Computed values

When the sodium magnesium fluoride NaMgF3 in P4/mbm, No. 127 is calculated with r2SCAN, the unit cell volume (10 atoms) is 113.4 Å³. We ran vdW-DF3-opt2 on the Nb-Ni-Pt compound Nb4NiPt in P4mm, No. 99 and found that its unit cell volume is 97.27 Å³ and its number of formula units Z is 1. When the Zn-Al compound Zn2Al3 in R-3m, No. 166 is calculated with r2SCAN, the unit cell volume (hexagonal axes, 15 atoms) is 231.3 Å³. We ran B3LYP on the zinc bromide ZnBr2 in I4_1/acd, No. 142 (remark: it relaxed far from the starting structure) and found that its unit cell volume (96 atoms) is 3875 Å³.